| Formula | Symmetry | Theory | Remark | Result |
|---|---|---|---|---|
| ordered Ga0.5Al0.5Sb | P-4m2 | vdW-DF-cx | - | cell volume V 118.9 Å³; number of atoms in the cell 4 |
| ZrSi6C3Ge4 | Cm | SevenNet-0 (machine-learned potential) | doubtful: it relaxed to a cell whose proportions differ from the given one's by over 8% | cell volume V (28 atoms) 420.9 Å³ |
| GaInSTe | Pm | vdW-DF3-opt1 | - | cell volume 207.7 Å³; number of formula units Z 2 |
| B2 ScAg | Pm-3m | LDA | - | unit cell volume (2 atoms) 37.36 Å³ |